Simulation summary

Mn₂FeHf₃Sb₆ [P3̄1m, no. 162] by PBEsol -> bulk modulus 84 GPa
LaPS₄ [I4₁/acd, no. 142], Zr_{La}, Wyckoff site 8a, x = 0, y = 0.25, z = 0.38 by r2SCAN+rVV10 with HSE06 band edges -> unpaired electrons (charge +1) 0.00, unpaired electrons (charge 0) 1, unpaired electrons (charge -1) 0.00, unpaired electrons (charge -3) 0.00
RbPH2 [C2/c] by r2SCAN -> nearest neighbours (P–H) 1.43 Å, nearest neighbours (Rb–H) 3.00 Å
amorphous Ge48Te37S15 by r2SCAN with HSE06's shift (remark: a learned potential made the glass) -> refractive index at 1550 nm 4.451
YInO₃ [Ia3̄, no. 206], random substitutional alloy by r2SCAN -> energy of formation -2.83 eV/atom
Zn₃MnF₈ [Cm, no. 8] by r2SCAN+U -> distance to the next valence band of its spin 0.11 eV
K2CuCr2O8·2H2O [P-1] by r2SCAN+U -> Neel temperature 0.58 K, mean field temperature 1.7 K, Curie Weiss temperature -1.6 K
InB₃Sb₄ [R3m, no. 160], pressurized to 10 GPa by PBEsol (remark: without LO-TO splitting) -> top optical phonon 664 cm-1
BaSrAuSb [F-43m] by HSE06 -> theoretical band gap 0.92 eV
Eu₂O₂Se [P3̄m1, no. 164] by SevenNet-l3i5 (machine-learned potential) -> lowest optical phonon at the zone centre (negative if imaginary) 88.66 cm⁻¹
MnSn₂O₆ [P4₂/mnm, no. 136], temperature: 300 K by r2SCAN+U -> cubic forces at classical thermal displacements percent of harmonic 13, four phonon percent of heat carrying phonons scattering 3, tunnelling percent of conductivity 1
BaTb₂S₄ [Pnma, no. 62], temperature: 600 K by r2SCAN+rVV10 -> frequency below which heat is carried in 100 nm grains (50%) 51 cm-1, frequency below which heat is carried in 100 nm grains (90%) 109 cm-1
ordered Ge₀.₅Si₀.₅S₂ [I4̄, no. 82], Al_{Ge}, in the growth environment that most promotes this defect by r2SCAN with HSE06 band edges (remark: further charges may be stable) -> formation energy with Fermi level in mid gap 0.23 eV
Mn2Pt5Ga [Pbam], (041) surface by r2SCAN -> work function 5.04 eV
BaSbO₂Cl [Cmcm, no. 63], Sn_{Sb}, in the growth environment that most promotes this defect by r2SCAN with HSE06 band edges -> formation energy with Fermi level at valence band top (charge +1) 0.40 eV, formation energy with Fermi level at valence band top (charge 0) 1.18 eV, formation energy with Fermi level at valence band top (charge -1) 2.62 eV
ScAl₃(110)/t-HfO₂(100) interface, coincidence cell 2 by r2SCAN+rVV10 with HSE06 band edges (remark: this method failed a lab check: a barrier's change between two metals on one substrate) -> electron barrier 1.37 eV, hole barrier 4.93 eV
ordered MgS₀.₅Te₀.₅ [R3m, no. 160] by r2SCAN -> volume 27.9 Å³/atom
Pd₂PbBi [Cm, no. 8] by r2SCAN -> mean Bader basin volume (Pd) 19.0 Å³, mean Bader basin volume (Pb) 22.6 Å³, mean Bader basin volume (Bi) 24.0 Å³
scandium tellurate [P321, no. 150], temperature: 300 K by r2SCAN -> lattice thermal conductivity (a) 6.9 W/(m K), lattice thermal conductivity (b) 6.9 W/(m K), lattice thermal conductivity (c) 7.9 W/(m K)
Li₈TeCl₆ [Fm3̄m, no. 225] by HSE06 -> theoretical band gap 2.22 eV
Ti₃Ga₃C [Fd3̄m, no. 227] by r2SCAN -> density 6.17 g/cm³, energy above competing phases 118 meV/atom, cohesive energy 4.89 eV/atom, states at Fermi level 0.52 per eV per atom
Co₂Ir [Immm, no. 71] by r2SCAN -> permittivity at 633 nm (ε1) -8.3, permittivity at 633 nm (ε2) 28
K₃LiPu₂O₉ [P3̄m1, no. 164] by r2SCAN+U -> electrons per atom (filled shells, O 2p) 4.6, band centre from the valence band top (filled shells, O 2p) -2.08 eV
Tl₄S₃(010) surface [P2₁/c, no. 14], outermost layer a half layer of Tl, subsurface S, from the bulk band edges by r2SCAN+rVV10 -> surface electron affinity 3.61 eV